DFT results

tin(II) bromide (Pnma, no. 62); r2SCAN+rVV10; unit cell volume (Z = 4): 374.8 Å³